Computed values

MnZrTiSe4 (Cm) / HSE / theoretical electronic band gap 0.00 eV
LaLiBi2 (P4/nmm) / r²SCAN / theoretical electronic band gap 0.00 eV
TaHf2W3 (#123), using the TaNb2W3 cell parameters / OFR2 / theoretical electronic band gap 0.00 eV
CdxMg1−xSe (x = 0.636) (#186), chemically disordered alloy / HSE / theoretical electronic band gap 2.25 eV